Computed values

r²SCAN gives Hf8In [I4/mmm, No. 139] a number of electrons per f.u. not assigned to any atom of 0.14.
r²SCAN predicts that Hf4TiPd [P4/mmm] has a number of electrons per f.u. not assigned to any atom of 0.21.
r²SCAN gives Y6Ag2C [P21/c] a number of electrons per f.u. not assigned to any atom of 0.61.
r²SCAN gives Sc4Mg [I4/m, No. 87] a number of electrons per f.u. not assigned to any atom of 0.36.